orthorhombic NaScCl4 (space group No. 60) was studied in r²SCAN+rVV10, where its magnetic moment equals 0.00 μ_B/atom.
Within r2SCAN meta-GGA, hexagonal CoNb3S6 (space group No. 182) is found to have a magnetic moment of 0.00 μ_B/atom.
tetragonal Sr5Hf2Ta11Fe8Ru4Sb13S5 (space group No. 115) was studied in r2SCAN meta-GGA, where its magnetic moment equals 0.00 μ_B/atom.
Within HSE06 hybrid DFT, rhombohedral GdCuO2 (space group No. 166) is found to have a magnetic moment of 0.00 μ_B/atom.
Within r2SCAN meta-GGA, tetragonal WCo8 (space group No. 139) is found to have a magnetic moment of 1.38 μ_B/atom.
clinopyroxene SrMnGe2O6 was studied in r²SCAN+U, where its magnetic moment equals 0.00 μ_B/atom.
orthorhombic Fe3CoPtNi7 (space group No. 47) (+1% biaxial strain in the (001) plane) was studied in HSE12s, where its magnetic moment equals 1.55 μ_B/atom.
rhombohedral Gd4AsSe3 (space group No. 166) was studied in r2SCAN meta-GGA, where its magnetic moment equals 0.00 μ_B/atom.
Within r²SCAN+U+rVV10, V3O7 (space group Pmmn) is found to have a magnetic moment of 0.10 μ_B/atom.
CdI2-type titanium dichloride was studied in rev-vdW-DF2, where its magnetic moment equals 0.00 μ_B/atom.
orthorhombic KSnF3 (potassium trifluorostannate(II)) (space group No. 19) was studied in r²SCAN+rVV10, where its magnetic moment equals 0.00 μ_B/atom.
cubic Cu6SnO8 (space group No. 225) was studied in r²SCAN+U, where its magnetic moment equals 0.00 μ_B/atom.